Computed values

r2SCAN + spin-orbit coupling gives electron transport in Ba<sub>4</sub>Au<sub>2</sub>AsP (space group P2/m) (remark: The undoped crystal's own electrons and holes change the coefficient by 10 μV/K or more up to 10¹⁸ per cm³ at 600 K and up to 10¹⁹ at 900 K, and the second set's often at heavier doping and lower temperature too. Those values hang on the gap, and on giving electrons and holes the same relaxation time. r2SCAN usually makes a gap too narrow. HSE06 gives these bands a gap of 0.93 eV) a highest power factor normalised by the relaxation time at 300 K of 6.7 ×10¹⁰ W/(m K² s), a highest power factor normalised by the relaxation time at 600 K of 19 ×10¹⁰ W/(m K² s) and a highest power factor normalised by the relaxation time at 900 K of 31 ×10¹⁰ W/(m K² s).

r2SCAN + spin-orbit coupling gives holes in β-BiTaO<sub>4</sub> a highest power factor normalised by the relaxation time at 300 K of 7.2 ×10¹⁰ W/(m K² s), a highest power factor normalised by the relaxation time at 600 K of 12 ×10¹⁰ W/(m K² s) and a highest power factor normalised by the relaxation time at 900 K of 16 ×10¹⁰ W/(m K² s).

r2SCAN + spin-orbit coupling predicts that holes in AgPSe<sub>3</sub> (space group C2/m) (remark: The undoped crystal's own electrons and holes change the coefficient by 10 μV/K or more up to 10¹⁹ per cm³ at 900 K, and the second set's often at heavier doping and lower temperature too. Those values hang on the gap, and on giving electrons and holes the same relaxation time. r2SCAN usually makes a gap too narrow. HSE06 gives these bands a gap of 1.53 eV) has a highest power factor normalised by the relaxation time at 300 K of 23 ×10¹⁰ W/(m K² s), a highest power factor normalised by the relaxation time at 600 K of 45 ×10¹⁰ W/(m K² s) and a highest power factor normalised by the relaxation time at 900 K of 62 ×10¹⁰ W/(m K² s).

r2SCAN + spin-orbit coupling gives electron transport in C<sub>8</sub>H<sub>10</sub>K<sub>4</sub>O<sub>13</sub> (space group C2) (remark: The electrons are so heavy that they may hop rather than move in bands, which the calculation assumes) a highest power factor normalised by the relaxation time at 300 K of 3.6 ×10¹⁰ W/(m K² s), a highest power factor normalised by the relaxation time at 600 K of 3.8 ×10¹⁰ W/(m K² s) and a highest power factor normalised by the relaxation time at 900 K of 3.4 ×10¹⁰ W/(m K² s).

r2SCAN + spin-orbit coupling predicts that holes in TiGe<sub>2</sub>O<sub>6</sub> (space group C2/c) has a highest power factor normalised by the relaxation time at 300 K of 12 ×10¹⁰ W/(m K² s), a highest power factor normalised by the relaxation time at 600 K of 18 ×10¹⁰ W/(m K² s) and a highest power factor normalised by the relaxation time at 900 K of 19 ×10¹⁰ W/(m K² s).

HSE06 + spin-orbit coupling predicts that electron transport in GeO (space group Pbcm) has a highest power factor normalised by the relaxation time at 300 K of 12 ×10¹⁰ W/(m K² s), a highest power factor normalised by the relaxation time at 600 K of 38 ×10¹⁰ W/(m K² s) and a highest power factor normalised by the relaxation time at 900 K of 70 ×10¹⁰ W/(m K² s).

r2SCAN + spin-orbit coupling gives electron transport in Sr<sub>2</sub>Zr<sub>7</sub>O<sub>16</sub> (space group R-3) a highest power factor normalised by the relaxation time at 300 K of 16 ×10¹⁰ W/(m K² s), a highest power factor normalised by the relaxation time at 600 K of 25 ×10¹⁰ W/(m K² s) and a highest power factor normalised by the relaxation time at 900 K of 28 ×10¹⁰ W/(m K² s).

r2SCAN + spin-orbit coupling gives electrons in Cu2CdGeTe2S2 (space group Fmm2) (remark: The undoped crystal's own electrons and holes change the coefficient by 10 μV/K or more up to 10¹⁹ per cm³ at 600 K and up to 10¹⁹ at 900 K, and the second set's often at heavier doping and lower temperature too. Those values hang on the gap, and on giving electrons and holes the same relaxation time. r2SCAN usually makes a gap too narrow. HSE06 gives these bands a gap of 0.72 eV) a largest ratio of power factor to scattering time at 900 K with a thermopower of at least 100 μV/K in magnitude of 18 ×10¹⁰ W/(m K² s).

r2SCAN + spin-orbit coupling predicts that CB electrons in Na₃BiO(OH)₄·2H₂O (space group P1̄) has a highest power factor normalised by the relaxation time at 300 K of 6.1 ×10¹⁰ W/(m K² s), a highest power factor normalised by the relaxation time at 600 K of 7.4 ×10¹⁰ W/(m K² s) and a highest power factor normalised by the relaxation time at 900 K of 6.8 ×10¹⁰ W/(m K² s).

HSE06 + spin-orbit coupling predicts that electron transport in Ge (space group P4<sub>3</sub>2<sub>1</sub>2) has a largest ratio of power factor to scattering time at 300 K with a thermopower of at least 100 μV/K in magnitude of 5.3 ×10¹⁰ W/(m K² s) and a largest ratio of power factor to scattering time at 600 K with a thermopower of at least 100 μV/K in magnitude of 99 ×10¹⁰ W/(m K² s).

r2SCAN + spin-orbit coupling gives holes in Sn(SO<sub>3</sub>)<sub>2</sub> (space group P2<sub>1</sub>/c) a highest power factor normalised by the relaxation time at 300 K of 6.6 ×10¹⁰ W/(m K² s), a highest power factor normalised by the relaxation time at 600 K of 14 ×10¹⁰ W/(m K² s) and a highest power factor normalised by the relaxation time at 900 K of 18 ×10¹⁰ W/(m K² s).

HSE06 + spin-orbit coupling predicts that electron transport in Sr<sub>2</sub>MgWN<sub>4</sub> (space group Pmmn) has a highest power factor normalised by the relaxation time at 300 K of 6.5 ×10¹⁰ W/(m K² s), a highest power factor normalised by the relaxation time at 600 K of 16 ×10¹⁰ W/(m K² s) and a highest power factor normalised by the relaxation time at 900 K of 25 ×10¹⁰ W/(m K² s).

HSE06 + spin-orbit coupling predicts that electron transport in Na<sub>3</sub>VO<sub>3</sub>S (space group R3c) (remark: The electrons are so heavy that they may hop rather than move in bands, which the calculation assumes) has a highest power factor normalised by the relaxation time at 300 K of 13 ×10¹⁰ W/(m K² s), a highest power factor normalised by the relaxation time at 600 K of 13 ×10¹⁰ W/(m K² s) and a highest power factor normalised by the relaxation time at 900 K of 12 ×10¹⁰ W/(m K² s).

HSE06 + spin-orbit coupling gives electron transport in AgMnO<sub>4</sub> (space group P2<sub>1</sub>/c) a highest power factor normalised by the relaxation time at 300 K of 13 ×10¹⁰ W/(m K² s), a highest power factor normalised by the relaxation time at 600 K of 20 ×10¹⁰ W/(m K² s) and a highest power factor normalised by the relaxation time at 900 K of 22 ×10¹⁰ W/(m K² s).

r2SCAN + spin-orbit coupling predicts that electron transport in Ca<sub>2</sub>Pd(PO<sub>4</sub>)<sub>2</sub> (space group C2/m) has a highest power factor normalised by the relaxation time at 300 K of 22 ×10¹⁰ W/(m K² s), a highest power factor normalised by the relaxation time at 600 K of 30 ×10¹⁰ W/(m K² s) and a highest power factor normalised by the relaxation time at 900 K of 34 ×10¹⁰ W/(m K² s).

HSE06 + spin-orbit coupling gives electrons in SrGa4O7 (space group Pmn21) a highest power factor normalised by the relaxation time at 300 K of 2.5 ×10¹⁰ W/(m K² s), a highest power factor normalised by the relaxation time at 600 K of 7.0 ×10¹⁰ W/(m K² s) and a highest power factor normalised by the relaxation time at 900 K of 13 ×10¹⁰ W/(m K² s).

HSE06 + spin-orbit coupling predicts that electron transport in ZnAl<sub>2</sub>Se<sub>2</sub>S<sub>2</sub> (space group C2) has a largest ratio of power factor to scattering time at 300 K with a thermopower of at least 100 μV/K in magnitude of 2.3 ×10¹⁰ W/(m K² s) and a largest ratio of power factor to scattering time at 600 K with a thermopower of at least 100 μV/K in magnitude of 19 ×10¹⁰ W/(m K² s).

HSE06 + spin-orbit coupling gives holes in AgCu<sub>2</sub>PS<sub>4</sub> (space group Pmn2<sub>1</sub>) a largest ratio of power factor to scattering time at 300 K with a thermopower of at least 100 μV/K in magnitude of 3.7 ×10¹⁰ W/(m K² s).

r2SCAN + spin-orbit coupling gives electron transport in PtSi<sub>3</sub>As<sub>2</sub> (space group P1) (remark: The undoped crystal's own electrons and holes change the coefficient by 10 μV/K or more up to 10¹⁸ per cm³ at 600 K and up to 10¹⁹ at 900 K, and the second set's often at heavier doping and lower temperature too. Those values hang on the gap, and on giving electrons and holes the same relaxation time. r2SCAN usually makes a gap too narrow. HSE06 gives these bands a gap of 0.76 eV) a largest ratio of power factor to scattering time at 300 K with a thermopower of at least 100 μV/K in magnitude of 12 ×10¹⁰ W/(m K² s).

HSE06 + spin-orbit coupling gives holes in 3R-YCuO<sub>2</sub> a highest power factor normalised by the relaxation time at 300 K of 32 ×10¹⁰ W/(m K² s) and a highest power factor normalised by the relaxation time at 600 K of 65 ×10¹⁰ W/(m K² s).

r2SCAN + spin-orbit coupling predicts that holes in spinel MgGa<sub>2</sub>O<sub>4</sub> has a highest power factor normalised by the relaxation time at 300 K of 45 ×10¹⁰ W/(m K² s), a highest power factor normalised by the relaxation time at 600 K of 58 ×10¹⁰ W/(m K² s) and a highest power factor normalised by the relaxation time at 900 K of 60 ×10¹⁰ W/(m K² s).

HSE06 + spin-orbit coupling predicts that holes in SiS (space group Cmc2<sub>1</sub>) has a highest power factor normalised by the relaxation time at 300 K of 5.9 ×10¹⁰ W/(m K² s), a highest power factor normalised by the relaxation time at 600 K of 15 ×10¹⁰ W/(m K² s) and a highest power factor normalised by the relaxation time at 900 K of 25 ×10¹⁰ W/(m K² s).

HSE06 + spin-orbit coupling predicts that electron transport in MgO (space group Fm-3m) has a highest power factor normalised by the relaxation time at 300 K of 2.5 ×10¹⁰ W/(m K² s), a highest power factor normalised by the relaxation time at 600 K of 7.0 ×10¹⁰ W/(m K² s) and a highest power factor normalised by the relaxation time at 900 K of 13 ×10¹⁰ W/(m K² s).

r2SCAN + spin-orbit coupling predicts that holes in YAgSi (space group P-62m) (remark: The undoped crystal's own electrons and holes change the coefficient by 10 μV/K or more up to 10²⁰ per cm³ at 300 K, up to 10²¹ at 600 K and up to 10²¹ at 900 K, and the second set's often at heavier doping and lower temperature too. Those values, of which some even have their sign reversed, hang on the overlap, and on giving electrons and holes the same relaxation time. r2SCAN can close a real gap. HSE06 gives these bands no gap) has a highest power factor normalised by the relaxation time at 300 K of 6.1 ×10¹⁰ W/(m K² s), a highest power factor normalised by the relaxation time at 600 K of 13 ×10¹⁰ W/(m K² s) and a highest power factor normalised by the relaxation time at 900 K of 17 ×10¹⁰ W/(m K² s).